Simulation summary

At the r2SCAN meta-GGA level, L12 Pd3V shows a unit cell volume (4 atoms) of 58.40 Å³. According to rVV10, SnTiZrSe6 (space group #156) has a conventional cell volume (Z = 1) of 227.5 Å³.